Computed values

Calculations on orthorhombic CaCuO₂ in Pmmn, no. 59 with r2SCAN yield a unit cell volume of 93.01 Å³ and a number of formula units Z of 2.

With r2SCAN, we obtain for tetragonal PRhY in I4₁md, no. 109 a unit cell volume of 221.6 Å³ and a number of atoms in the cell of 12.

Calculations on rhombohedral CSSc₂ in R3m, no. 160 with PBE yield a unit cell volume (hexagonal axes) of 240.0 Å³ and a number of atoms in the cell of 12.

Calculations on cubic palladium monosilicide in P2₁3, no. 198 with PBE yield a unit cell volume of 116.3 Å³ and a number of atoms in the cell of 8.

Calculations on CaPbZr2O6 in P4/mmm with r2SCAN yield a unit cell volume of 141.3 Å³, a number of formula units Z of 1 and a volume per atom of 14.13 Å³.

With r2SCAN, we obtain for Rb2GeTeO6 in Fm-3m a unit cell volume of 486.8 Å³ and a number of atoms in the cell of 40.

Calculations on triclinic Na₃S₄Se₂Y₃ in P1̄, no. 2 with PBEsol yield a unit cell volume of 276.4 Å³ and a number of atoms in the cell of 12.

Calculations on tetragonal AgCo₂Ni in P4mm, no. 99 with MACE-MPA-0 (machine-learned potential) yield a unit cell volume of 51.29 Å³ and a number of atoms in the cell of 4.

Calculations on monoclinic ordered Ge₀.₂₅Si₀.₇₅ in C2, no. 5 with PBE yield a unit cell volume (16 atoms) of 308.2 Å³.

With PBEsol, we obtain for orthorhombic BaN₈Si₆ in Imm2, no. 44 a unit cell volume of 359.5 Å³ and a number of atoms in the cell of 30.

With PET-MAD-S 1.6 (machine-learned potential), we obtain for zinc-blende GaP in F-43m a unit cell volume of 161.8 Å³ and a number of atoms in the cell of 8.

Calculations on orthorhombic K₂NiO₃ in Cmcm, no. 63 with r²SCAN+rVV10 yield a unit cell volume of 412.6 Å³, a number of atoms in the cell of 24 and a volume per atom of 17.19 Å³.

Calculations on Ni2Pd3B in P4332 with r2SCAN yield a unit cell volume (Z = 4) of 298.6 Å³ and a volume per atom of 12.44 Å³.

With rSCAN, we obtain for L12 Pd₃Sn a unit cell volume of 64.22 Å³ and a number of atoms in the cell of 4.

With TM, we obtain for cubic Al₂Pd in Fm3̄m, no. 225 a unit cell volume (Z = 4) of 203.5 Å³.

With EAM (force field), we obtain for trigonal AuMo₂ in P3̄m1, no. 164 a unit cell volume of 98.92 Å³ and a number of atoms in the cell of 6.